Simulation summary

| formula | space group | case | method | remark | result |
|---|---|---|---|---|---|
| Na2C6O4Br2·4H2O | P-1 | electrons | r2SCAN+SOC | The undoped crystal's own electrons and holes change the coefficient by 10 μV/K or more up to 10¹⁸ per cm³ at 900 K, and the second set's often at heavier doping and lower temperature too. Those values hang on the gap, and on giving electrons and holes the same relaxation time. r2SCAN usually makes a gap too narrow. HSE06 gives these bands a gap of 2.34 eV; The electrons are so heavy that they may hop rather than move in bands, which the calculation assumes | 600 K Seebeck coefficient when doped to 1e+18 carriers per cubic centimeter -732 μV/K; 600 K Seebeck coefficient when doped to 1e+19 carriers per cubic centimeter -534 μV/K; 600 K Seebeck coefficient when doped to 1e+20 carriers per cubic centimeter -335 μV/K; 600 K Seebeck coefficient when doped to 1e+21 carriers per cubic centimeter -127 μV/K |
| Cs2PdAs2 | Cmcm | holes | r2SCAN+SOC | The undoped crystal's own electrons and holes change the coefficient by 10 μV/K or more up to 10¹⁹ per cm³ at 900 K, and the second set's often at heavier doping and lower temperature too. Those values hang on the gap, and on giving electrons and holes the same relaxation time. r2SCAN usually makes a gap too narrow. HSE06 gives these bands a gap of 1.40 eV | 600 K Seebeck coefficient when doped to 1e+18 carriers per cubic centimeter 728 μV/K; 600 K Seebeck coefficient when doped to 1e+19 carriers per cubic centimeter 532 μV/K; 600 K Seebeck coefficient when doped to 1e+20 carriers per cubic centimeter 335 μV/K; 600 K Seebeck coefficient when doped to 1e+21 carriers per cubic centimeter 144 μV/K |
| Mg2Si2As3P | C2 | electrons | r2SCAN+SOC | - | 600 K Seebeck coefficient when doped to 1e+18 carriers per cubic centimeter -462 μV/K; 600 K Seebeck coefficient when doped to 1e+19 carriers per cubic centimeter -270 μV/K; 600 K Seebeck coefficient when doped to 1e+20 carriers per cubic centimeter -128 μV/K |
| magnesium cyanamide | P63/mmc | holes | HSE06+SOC | - | 600 K Seebeck coefficient when doped to 1e+18 carriers per cubic centimeter 736 μV/K; 600 K Seebeck coefficient when doped to 1e+19 carriers per cubic centimeter 538 μV/K; 600 K Seebeck coefficient when doped to 1e+20 carriers per cubic centimeter 342 μV/K; 600 K Seebeck coefficient when doped to 1e+21 carriers per cubic centimeter 159 μV/K |
| SrMg2O3 | Immm | holes | r2SCAN+SOC | - | 600 K Seebeck coefficient when doped to 1e+18 carriers per cubic centimeter 638 μV/K; 600 K Seebeck coefficient when doped to 1e+19 carriers per cubic centimeter 441 μV/K; 600 K Seebeck coefficient when doped to 1e+20 carriers per cubic centimeter 254 μV/K; 600 K Seebeck coefficient when doped to 1e+21 carriers per cubic centimeter 136 μV/K |